DFT results

compound & space group & functional & result \\
\hline
KCrP4O12 & C2/m & r2SCAN+U & local magnetic moment on Cr 2.43 μ_B \\
VMgEu$_{2}$O$_{6}$ & C2/m, monoclinic & DFT-r2SCAN & local magnetic moment on Eu 6.30 μ_B; local magnetic moment on V 0.12 μ_B \\
Y3FeCo8 & R-3m & DFT-r2SCAN & local magnetic moment on Fe 2.69 μ_B \\
PuK$_{4}$O$_{5}$ & P$\bar{1}$, triclinic & r2SCAN+U & local magnetic moment on Pu 2.09 μ_B \\
UZnF$_{6}$ & C2/m, monoclinic & r2SCAN+U & local magnetic moment on U 1.67 μ_B \\
YCeSe$_{3}$ & Cmcm, orthorhombic & r2SCAN+rVV10 & local magnetic moment on Ce 1.00 μ_B \\
UCuTlS$_{4}$ & P2$_{1}$/m, monoclinic & DFT-r2SCAN & local magnetic moment on U 1.46 μ_B \\
Am$_{2}$NaS$_{3}$ & Immm, orthorhombic & DFT-r2SCAN & local magnetic moment on Am 6.16 μ_B \\
Cr$_{3}$MnTl$_{2}$F$_{12}$ & R$\bar{3}$m, rhombohedral & r2SCAN+U & local magnetic moment on Mn -4.25 μ_B; local magnetic moment on Cr 2.67 μ_B \\
Co$_{5}$Sc & P6/mmm, hexagonal & DFT-r2SCAN & local magnetic moment on Sc -0.41 μ_B \\
CsRb$_{2}$MoCl$_{8}$ & P2/m & r2SCAN+U+rVV10 & local magnetic moment on Mo 1.45 μ_B \\
OsSr$_{2}$NaO$_{6}$ & P$\bar{1}$, triclinic & DFT-r2SCAN & local magnetic moment on Os 0.44 μ_B \\
NpCdBa$_{2}$S$_{5}$ & Cmc2$_{1}$, orthorhombic & r2SCAN+rVV10 & local magnetic moment on Np 2.92 μ_B \\
ReFeBr$_{7}$ & Pc, monoclinic & r2SCAN+U+rVV10 & local magnetic moment on Fe 3.85 μ_B; local magnetic moment on Re -1.76 μ_B \\
PuInBr$_{4}$ & C2/c, monoclinic & r2SCAN+U & local magnetic moment on Pu 4.80 μ_B \\
C$_{8}$H$_{12}$CuN$_{4}$O$_{6}$V$_{2}$ & P2$_{1}$/c, monoclinic & r2SCAN+rVV10 & local magnetic moment on Cu 0.65 μ_B \\
LiCmCu$_{2}$P$_{2}$ & P$\bar{3}$m1, trigonal & DFT-r2SCAN & site-projected magnetic moment of curium 6.74 μ_B; local magnetic moment on P -0.03 μ_B \\
C$_{8}$H$_{24}$N$_{6}$NiO$_{4}$ & P$\bar{1}$, triclinic & r2SCAN+rVV10 & local magnetic moment on Ni 1.56 μ_B \\
Hf3Mn2In3 & P-62m & DFT-r2SCAN & local magnetic moment on Hf -0.33 μ_B; local magnetic moment on Mn 3.24 μ_B \\
TcMg$_{2}$Na$_{3}$O$_{6}$ & C2/m, monoclinic & DFT-r2SCAN & local magnetic moment on Tc 1.15 μ_B \\
Sr2ZnNbO6 & P21/c & DFT-r2SCAN & local magnetic moment on Zn 0.15 μ_B \\
NbTi$_{5}$Sb$_{2}$ & P$\bar{4}$m2, tetragonal & DFT-r2SCAN & local magnetic moment on Nb -0.10 μ_B; local magnetic moment on Sb -0.04 μ_B \\
CaGd4ON4 & I4/m & DFT-r2SCAN & local magnetic moment on Gd 6.91 μ_B; local magnetic moment on N -0.11 μ_B \\
NpIn$_{2}$Cl$_{4}$F$_{2}$ & C2/m, monoclinic & r2SCAN+rVV10 & local magnetic moment on Np 2.54 μ_B \\
EuCuScSeS2 & Cmcm & DFT-r2SCAN & local magnetic moment on Eu 6.83 μ_B; local magnetic moment on Sc 0.04 μ_B \\
Fe$_{2}$MgY$_{2}$ & P4/mbm, tetragonal & DFT-r2SCAN & local magnetic moment on Y -0.27 μ_B; local magnetic moment on Mg -0.09 μ_B; local magnetic moment on Fe 2.63 μ_B \\
PuCrCsO$_{6}$ & Imma, orthorhombic & r2SCAN+U & local magnetic moment on Cr 1.70 μ_B; local magnetic moment on Pu 1.45 μ_B \\
Mo2MnSnN & P4/mmm & DFT-r2SCAN & local magnetic moment on Mo -0.37 μ_B; local magnetic moment on Mn 2.87 μ_B; local magnetic moment on Sn -0.05 μ_B; local magnetic moment on N -0.06 μ_B \\
Fe$_{6}$CN & R$\bar{3}$, rhombohedral & DFT-r2SCAN & local magnetic moment on Fe 2.37 μ_B; local magnetic moment on C -0.19 μ_B; local magnetic moment on N -0.03 μ_B \\
Ni2RhPd & P4/mmm & DFT-r2SCAN & local magnetic moment on Ni 0.98 μ_B; local magnetic moment on Rh 0.97 μ_B; local magnetic moment on Pd 0.32 μ_B \\
Sc2MgCo2 & P4/m & DFT-r2SCAN & local magnetic moment on Sc -0.31 μ_B; local magnetic moment on Co 1.35 μ_B \\
RhCu$_{3}$Rb$_{2}$F$_{12}$ & R$\bar{3}$m, rhombohedral & r2SCAN+U & local magnetic moment on Rh -0.58 μ_B \\